{"compound": "YIrGe2", "space_group": "#71", "system": "conduction electrons", "method": "r2SCAN + SOC", "remark": "The undoped crystal's own electrons and holes change the coefficient by 10 μV/K or more up to 10²⁰ per cm³ at 300 K, up to 10²¹ at 600 K and up to 10²¹ at 900 K, and the second set's often at heavier doping and lower temperature too. Those values hang on the overlap, and on giving electrons and holes the same relaxation time. HSE06 gives these bands no gap", "highest power factor over relaxation time (300 K) [×10¹⁰ W/(m K² s)]": 0.49, "highest power factor over relaxation time (600 K) [×10¹⁰ W/(m K² s)]": 1.7, "highest power factor over relaxation time (900 K) [×10¹⁰ W/(m K² s)]": 2.2}
{"compound": "La4N2S3", "space_group": "#58", "system": "holes", "method": "HSE06 + SOC", "highest power factor over relaxation time (300 K) [×10¹⁰ W/(m K² s)]": 6.8, "highest power factor over relaxation time (600 K) [×10¹⁰ W/(m K² s)]": 13, "highest power factor over relaxation time (900 K) [×10¹⁰ W/(m K² s)]": 19}
{"compound": "tellurium(IV) fluoride (TeF4)", "space_group": "#19", "system": "holes", "method": "r2SCAN + SOC", "highest power factor over relaxation time (300 K) [×10¹⁰ W/(m K² s)]": 13, "highest power factor over relaxation time (600 K) [×10¹⁰ W/(m K² s)]": 28, "highest power factor over relaxation time (900 K) [×10¹⁰ W/(m K² s)]": 37}
{"compound": "Y4TiO4Se4", "space_group": "#12", "system": "conduction electrons", "method": "HSE06 + SOC", "highest power factor over relaxation time (300 K) [×10¹⁰ W/(m K² s)]": 15, "highest power factor over relaxation time (600 K) [×10¹⁰ W/(m K² s)]": 25, "highest power factor over relaxation time (900 K) [×10¹⁰ W/(m K² s)]": 29}
{"compound": "3R-AgRhO2", "system": "holes", "method": "r2SCAN + SOC", "remark": "The undoped crystal's own electrons and holes change the coefficient by 10 μV/K or more up to 10¹⁸ per cm³ at 600 K and up to 10¹⁹ at 900 K, and the second set's often at heavier doping and lower temperature too. Those values, of which some even have their sign reversed, hang on the gap, and on giving electrons and holes the same relaxation time. r2SCAN usually makes a gap too narrow. HSE06 gives these bands a gap of 2.12 eV", "highest power factor over relaxation time (300 K) [×10¹⁰ W/(m K² s)]": 37, "highest power factor over relaxation time (600 K) [×10¹⁰ W/(m K² s)]": 67, "highest power factor over relaxation time (900 K) [×10¹⁰ W/(m K² s)]": 80}
{"compound": "Zn2SiSe4", "space_group": "I-42m", "system": "electrons", "method": "HSE06 + SOC", "highest power factor over relaxation time (300 K) [×10¹⁰ W/(m K² s)]": 3.0, "highest power factor over relaxation time (600 K) [×10¹⁰ W/(m K² s)]": 15, "highest power factor over relaxation time (900 K) [×10¹⁰ W/(m K² s)]": 36}
{"compound": "MgHgSe2", "space_group": "#31", "system": "holes", "method": "r2SCAN + SOC", "remark": "The undoped crystal's own electrons and holes change the coefficient by 10 μV/K or more up to 10¹⁸ per cm³ at 900 K, and the second set's often at heavier doping and lower temperature too. Those values hang on the gap, and on giving electrons and holes the same relaxation time. r2SCAN usually makes a gap too narrow. HSE06 gives these bands a gap of 1.28 eV", "highest power factor over relaxation time (300 K) [×10¹⁰ W/(m K² s)]": 4.6, "highest power factor over relaxation time (600 K) [×10¹⁰ W/(m K² s)]": 12, "highest power factor over relaxation time (900 K) [×10¹⁰ W/(m K² s)]": 23}
{"compound": "delafossite AgScO2", "space_group": "R-3m", "system": "electrons", "method": "HSE06 + SOC", "highest power factor over relaxation time (300 K) [×10¹⁰ W/(m K² s)]": 4.6, "highest power factor over relaxation time (600 K) [×10¹⁰ W/(m K² s)]": 18, "highest power factor over relaxation time (900 K) [×10¹⁰ W/(m K² s)]": 44}
{"compound": "AuAsTe", "space_group": "Pca21", "system": "electrons", "method": "HSE06 + SOC", "highest power factor over relaxation time (300 K) [×10¹⁰ W/(m K² s)]": 10, "highest power factor over relaxation time (600 K) [×10¹⁰ W/(m K² s)]": 33, "highest power factor over relaxation time (900 K) [×10¹⁰ W/(m K² s)]": 58}
{"compound": "Cs2SiS3", "space_group": "C2/m", "system": "electrons", "method": "HSE06 + SOC", "highest power factor over relaxation time (300 K) [×10¹⁰ W/(m K² s)]": 5.9, "highest power factor over relaxation time (600 K) [×10¹⁰ W/(m K² s)]": 12, "highest power factor over relaxation time (900 K) [×10¹⁰ W/(m K² s)]": 15}
{"compound": "Be2Sn2AsP3", "space_group": "#5", "system": "holes", "method": "HSE06 + SOC", "highest power factor over relaxation time (with a coefficient of at least 100 microvolt per K, 300 K) [×10¹⁰ W/(m K² s)]": 6.2, "highest power factor over relaxation time (with a coefficient of at least 100 microvolt per K, 600 K) [×10¹⁰ W/(m K² s)]": 29}
{"compound": "spinel cadmium indium oxide", "space_group": "#227", "system": "conduction electrons", "method": "HSE06 + SOC", "highest power factor over relaxation time (300 K) [×10¹⁰ W/(m K² s)]": 1.9, "highest power factor over relaxation time (600 K) [×10¹⁰ W/(m K² s)]": 5.4, "highest power factor over relaxation time (900 K) [×10¹⁰ W/(m K² s)]": 9.8}
{"compound": "YZnPO", "space_group": "#166", "system": "conduction electrons", "method": "HSE06 + SOC", "highest power factor over relaxation time (300 K) [×10¹⁰ W/(m K² s)]": 28, "highest power factor over relaxation time (600 K) [×10¹⁰ W/(m K² s)]": 61, "highest power factor over relaxation time (900 K) [×10¹⁰ W/(m K² s)]": 86}
{"compound": "ZrSe2S", "space_group": "P21/m", "system": "holes", "method": "HSE06 + SOC", "highest power factor over relaxation time (300 K) [×10¹⁰ W/(m K² s)]": 14, "highest power factor over relaxation time (600 K) [×10¹⁰ W/(m K² s)]": 37, "highest power factor over relaxation time (900 K) [×10¹⁰ W/(m K² s)]": 55}
{"compound": "Cs2S3", "space_group": "Cmc21", "system": "electrons", "method": "HSE06 + SOC", "highest power factor over relaxation time (300 K) [×10¹⁰ W/(m K² s)]": 5.4, "highest power factor over relaxation time (600 K) [×10¹⁰ W/(m K² s)]": 15, "highest power factor over relaxation time (900 K) [×10¹⁰ W/(m K² s)]": 25}
{"compound": "Ba(ClO3)2·H2O", "space_group": "C2/c", "system": "electrons", "method": "r2SCAN + SOC", "highest power factor over relaxation time (300 K) [×10¹⁰ W/(m K² s)]": 16, "highest power factor over relaxation time (600 K) [×10¹⁰ W/(m K² s)]": 27, "highest power factor over relaxation time (900 K) [×10¹⁰ W/(m K² s)]": 32}
{"compound": "CaAl2Te4", "space_group": "#125", "system": "conduction electrons", "method": "r2SCAN + SOC", "highest power factor over relaxation time (300 K) [×10¹⁰ W/(m K² s)]": 4.1, "highest power factor over relaxation time (600 K) [×10¹⁰ W/(m K² s)]": 13, "highest power factor over relaxation time (900 K) [×10¹⁰ W/(m K² s)]": 24}
{"compound": "BaAsSe2", "space_group": "C2", "system": "holes", "method": "HSE06 + SOC", "highest power factor over relaxation time (300 K) [×10¹⁰ W/(m K² s)]": 28, "highest power factor over relaxation time (600 K) [×10¹⁰ W/(m K² s)]": 44, "highest power factor over relaxation time (900 K) [×10¹⁰ W/(m K² s)]": 47}
{"compound": "silver hexafluorotantalate (AgTaF6)", "space_group": "#163", "system": "conduction electrons", "method": "r2SCAN + SOC", "remark": "The electrons are so heavy that they may hop rather than move in bands, which the calculation assumes", "highest power factor over relaxation time (300 K) [×10¹⁰ W/(m K² s)]": 7.0, "highest power factor over relaxation time (600 K) [×10¹⁰ W/(m K² s)]": 6.7, "highest power factor over relaxation time (900 K) [×10¹⁰ W/(m K² s)]": 5.4}
{"compound": "Zr2Pd2AlSb", "space_group": "#122", "system": "conduction electrons", "method": "HSE06 + SOC", "highest power factor over relaxation time (300 K) [×10¹⁰ W/(m K² s)]": 13, "highest power factor over relaxation time (600 K) [×10¹⁰ W/(m K² s)]": 32, "highest power factor over relaxation time (900 K) [×10¹⁰ W/(m K² s)]": 53}
{"compound": "C12H10Br4Hg2N4", "space_group": "P-1", "system": "electrons", "method": "r2SCAN + SOC", "highest power factor over relaxation time (300 K) [×10¹⁰ W/(m K² s)]": 6.3, "highest power factor over relaxation time (600 K) [×10¹⁰ W/(m K² s)]": 6.7, "highest power factor over relaxation time (900 K) [×10¹⁰ W/(m K² s)]": 5.5}
{"compound": "BaAu2GeSe2S2", "space_group": "#5", "system": "conduction electrons", "method": "r2SCAN + SOC", "remark": "The undoped crystal's own electrons and holes change the coefficient by 10 μV/K or more up to 10¹⁸ per cm³ at 900 K, and the second set's often at heavier doping and lower temperature too. Those values hang on the gap, and on giving electrons and holes the same relaxation time. r2SCAN usually makes a gap too narrow. HSE06 gives these bands a gap of 1.38 eV", "highest power factor over relaxation time (with a coefficient of at least 100 microvolt per K, 300 K) [×10¹⁰ W/(m K² s)]": 5.3}
{"compound": "ZnInGaSe3S", "space_group": "#1", "system": "conduction electrons", "method": "r2SCAN + SOC", "highest power factor over relaxation time (300 K) [×10¹⁰ W/(m K² s)]": 1.7, "highest power factor over relaxation time (600 K) [×10¹⁰ W/(m K² s)]": 4.7, "highest power factor over relaxation time (900 K) [×10¹⁰ W/(m K² s)]": 11}
{"compound": "K2NaGaAs2", "space_group": "#72", "system": "holes", "method": "HSE06 + SOC", "highest power factor over relaxation time (300 K) [×10¹⁰ W/(m K² s)]": 6.4, "highest power factor over relaxation time (600 K) [×10¹⁰ W/(m K² s)]": 16, "highest power factor over relaxation time (900 K) [×10¹⁰ W/(m K² s)]": 23}
{"compound": "AgTaO(SeO3)2", "space_group": "Cmcm", "system": "electrons", "method": "r2SCAN + SOC", "highest power factor over relaxation time (300 K) [×10¹⁰ W/(m K² s)]": 13, "highest power factor over relaxation time (600 K) [×10¹⁰ W/(m K² s)]": 22, "highest power factor over relaxation time (900 K) [×10¹⁰ W/(m K² s)]": 32}
{"compound": "Mg3In2S6", "space_group": "#146", "system": "holes", "method": "r2SCAN + SOC", "highest power factor over relaxation time (300 K) [×10¹⁰ W/(m K² s)]": 9.0, "highest power factor over relaxation time (600 K) [×10¹⁰ W/(m K² s)]": 16, "highest power factor over relaxation time (900 K) [×10¹⁰ W/(m K² s)]": 17}
{"compound": "KNaS", "space_group": "#62", "system": "conduction electrons", "method": "HSE06 + SOC", "highest power factor over relaxation time (300 K) [×10¹⁰ W/(m K² s)]": 2.3, "highest power factor over relaxation time (600 K) [×10¹⁰ W/(m K² s)]": 6.2, "highest power factor over relaxation time (900 K) [×10¹⁰ W/(m K² s)]": 11}
{"compound": "SrNb8O14", "space_group": "Pbam", "system": "electrons", "method": "r2SCAN + SOC", "remark": "The undoped crystal's own electrons and holes change the coefficient by 10 μV/K or more up to 10¹⁹ per cm³ at 600 K and up to 10²⁰ at 900 K, and the second set's often at heavier doping and lower temperature too. Those values hang on the gap, and on giving electrons and holes the same relaxation time. r2SCAN usually makes a gap too narrow. HSE06 gives these bands a gap of 0.92 eV", "highest power factor over relaxation time (300 K) [×10¹⁰ W/(m K² s)]": 8.6, "highest power factor over relaxation time (600 K) [×10¹⁰ W/(m K² s)]": 18, "highest power factor over relaxation time (900 K) [×10¹⁰ W/(m K² s)]": 24}
{"compound": "CaCu2S2", "space_group": "#164", "system": "holes", "method": "r2SCAN + SOC", "highest power factor over relaxation time (with a coefficient of at least 100 microvolt per K, 300 K) [×10¹⁰ W/(m K² s)]": 15}
{"compound": "SrAu2GeSe4", "space_group": "#23", "system": "conduction electrons", "method": "HSE06 + SOC", "highest power factor over relaxation time (with a coefficient of at least 100 microvolt per K, 300 K) [×10¹⁰ W/(m K² s)]": 4.6, "highest power factor over relaxation time (with a coefficient of at least 100 microvolt per K, 600 K) [×10¹⁰ W/(m K² s)]": 14}
{"compound": "celestine (strontium sulphate)", "system": "holes", "method": "HSE06 + SOC", "highest power factor over relaxation time (300 K) [×10¹⁰ W/(m K² s)]": 12, "highest power factor over relaxation time (600 K) [×10¹⁰ W/(m K² s)]": 17, "highest power factor over relaxation time (900 K) [×10¹⁰ W/(m K² s)]": 18}
{"compound": "Ag2HgSiSeS3", "space_group": "#8", "system": "conduction electrons", "method": "r2SCAN + SOC", "remark": "The undoped crystal's own electrons and holes change the coefficient by 10 μV/K or more up to 10¹⁸ per cm³ at 900 K, and the second set's often at heavier doping and lower temperature too. Those values hang on the gap, and on giving electrons and holes the same relaxation time. r2SCAN usually makes a gap too narrow. HSE06 gives these bands a gap of 1.33 eV", "highest power factor over relaxation time (300 K) [×10¹⁰ W/(m K² s)]": 3.1, "highest power factor over relaxation time (600 K) [×10¹⁰ W/(m K² s)]": 12, "highest power factor over relaxation time (900 K) [×10¹⁰ W/(m K² s)]": 23}